[LDA] TaCs2OBr4Cl (I4mm, tetragonal): energy of mixing from Cs2TaOCl5 and Cs2TaOBr5 in the I4mm structure = 6.981 meV/atom